| Formula | Space group | Case | Method | Mean width of the phonons, as a share of their frequency, in r2SCAN with dispersion forces at 300 K [%] |
|---|---|---|---|---|
| Tl2SrSb4Si4O20 | P-31m, no. 162 | temperature: 300 | Boltzmann equation in r²SCAN+rVV10 | 1.3 |